Calculated properties

We ran DFT-r2SCAN on tetragonal Ca2 Mg1 Sn1 (P4/mmm, tetragonal) and found that its electric field gradient (EFG) Vzz at calcium nuclei is -0.61 ×10²¹ V/m², its asymmetry parameter η of the Ca EFG tensor is 0.42, its magnitude of the Ca quadrupole coupling constant is 0.603 MHz, its highest Ca NQR frequency is 0.127 MHz, its electric field gradient (EFG) Vzz at magnesium nuclei is -1.26 ×10²¹ V/m² and its asymmetry parameter η of the Mg EFG tensor is 0.00.
When Ge₄₁As₂₅Se₃₄ glass (at.%) is calculated with DFT-r2SCAN (remark: a learned potential made the glass), the static k value is 20.205.
We ran DFT-r2SCAN on tetragonal Au1 La1 Mg1 Si2 (I4̄m2, tetragonal) (remark: metallic, and in good metals electrons carry most of the heat) and found that its K/G is 1.73, its vl is 4.85 km s⁻¹, its shear-wave speed cs is 2.77 km s⁻¹, its average sound speed v_avg is 3.08 km s⁻¹, its Debye temperature is 338 K and its κL,min is 0.79 W m-1 K-1.
When cubic O6 Ru1 Sr2 Zr1 (Fm3̄m, cubic) is calculated with DFT-HSE06, the calculated VBM–CBM gap is 0.80 eV.
We ran r2SCAN with HSE06 band edges on the Li interstitial (Liᵢ) in monoclinic Bi2 O3 (P2₁/c, monoclinic) (growth conditions most conducive to defect formation) (remark: further charges may be stable) and found that its formation energy at the VBM for charge state +1 is -1.16 eV.
We ran DFT-r2SCAN on hexagonal Cd3 Gd1 (P6₃/mmc, hexagonal) and found that its K0 is 61 GPa.
We ran DFT-r2SCAN on hexagonal Ho1 Rh3 Si2 (P6/mmm, hexagonal) and found that its formation energy from the elements is -1.09 eV per atom.
We ran TPSSh on hexagonal Cu1 La1 O2 (P6₃/mmc, hexagonal) and found that its calculated min. direct gap is 3.471 eV.
When Sr2CrTaO6 (P4/mbm) is calculated with DFT-r2SCAN (remark: not the ground state), the max. atomic spin moment ms is 2.750 Bohr magnetons, the median ħω of optical transitions is 7.540 eV and the energy relative to the I4/m ordering is 34.77 meV per atom.
We ran DFT-r2SCAN on LaY3 (P63/mmc) and found that its reflectance trough wavelength is 670 nm and its reflectivity at the bottom of the spectral dip is 54 %.
We ran r2SCAN+D3(BJ)-ATM on a neutral O vacancy in Zr6NO2 (Pnnm) (36-atom cell) and found that its electronic density of states near the Fermi level (within about 0.4 eV) is 0.542 states/eV per atom.
We ran DFT-HSE06 on cubic O6 Sb1 Sr2 Y1 (Fm3̄m, cubic) and found that its calculated VBM–CBM gap is 5.50 eV.
When Y5ScAs6 (C2/m) is calculated with DFT-r2SCAN, the ε″ (interband, 0.5 eV) is 1.2, the ε″ (interband, 0.75 eV) is 0.20, the ε″ (interband, 1 eV) is 4.4, the ε″ (interband, 1.25 eV) is 11, the ε″ (interband, 1.5 eV) is 14 and the ε″ (interband, 2 eV) is 11.
We ran r2SCAN+rVV10 on Rh(100)/ML GeSe (remark: the sheet didn't stay whole) and found that its unrelaxed work of adhesion is 3.413 J m-2, its work function Φ of the contact is 5.200 eV and its vacuum level shift on adding the 2D layer is -1.151 eV.
We ran r2SCAN+rVV10 on SrNiSb (P-6m2) and found that its volume is 24.9 A^3/atom.
When a Si-on-N substitution (SiN) in hexagonal C1 Mg1 N2 (P6₃/mmc, hexagonal) (growth conditions most conducive to defect formation) is calculated with r2SCAN with HSE06 band edges (remark: further charges may be stable), the formation energy at the VBM for charge state +3 is 3.23 eV, the formation energy at the VBM for charge state +2 is 4.67 eV, the formation energy at the VBM for charge state +1 is 6.06 eV, the formation energy at the VBM for charge state 0 is 7.72 eV and the formation energy at the VBM for charge state -1 is 11.05 eV.
We ran DFT-r2SCAN on rhombohedral Co1 Se6 Ti3 (R3̄, rhombohedral) (remark: the magnetic order is undecided) and found that its net magnetization is 0.00 μ_B/atom.
When cubic Ba2 Lu1 O6 P1 (Fm3̄m, cubic) ((001) biaxial strain, ε = -0.8%) is calculated with PET-MAD-S 1.6 (machine-learned potential), the lowest optical-branch frequency at the BZ center (negative for an imaginary mode) is 146.4 cm-1.
When In5Al2As4P3 (R3m) (+2.25% shear strain between [1-100] and [0001]) is calculated with DFT-HSE06, the lowest optical-branch frequency at the BZ center (negative for an imaginary mode) is 29.77 cm-1.
We ran TASK on tetragonal Ag1 Ga1 Ge1 O4 (I4̄, tetragonal) and found that its calculated VBM–CBM gap is 2.55 eV.
We ran DFT-PBEsol on rhombohedral Ag1 Ca1 In2 (R3m, rhombohedral) and found that its lowest optical-branch frequency at the BZ center (negative for an imaginary mode) is 62.03 cm-1.
Measurements on Nb2O5 (orthorhombic, Pbam) find a band gap of 3.5 eV. When B-Nb₂O₅ (C2/c, monoclinic) is calculated with DFT-HSE06, the calculated min. direct gap is 4.232 eV.
When hexagonal WSe₂(0001) on top of PbFCl-type NdSF(001) is calculated with r2SCAN+rVV10, the W_sep is 0.302 J m-2, the closest atomic contact across the interface is 3.64 Å and the interfacial dipole is -0.0349 eV.
We ran r2SCAN + SOC on tetragonal Ge1 In2 Te1 (I4̄2d, tetragonal) (remark: The undoped crystal's own electrons and holes change the coefficient by 10 μV/K or more up to 10¹⁸ per cm³ at 300 K, up to 10¹⁹ at 600 K and up to 10¹⁹ at 900 K, and the second set's often at heavier doping and lower temperature too. Those values, of which some even have their sign reversed, hang on the gap, and on giving electrons and holes the same relaxation time. r2SCAN usually makes a gap too narrow. HSE06 gives these bands a gap of 0.36 eV) and found that its a-axis Seebeck coefficient αa (undoped, T = 300 K) is -166 uV/K, its a-axis Seebeck coefficient αa (undoped, T = 600 K) is -106 uV/K, its a-axis Seebeck coefficient αa (undoped, T = 900 K) is -87 uV/K, its undoped c-axis Seebeck coefficient at 300 K is -162 uV/K, its undoped c-axis Seebeck coefficient at 600 K is -106 uV/K and its undoped c-axis Seebeck coefficient at 900 K is -85 uV/K.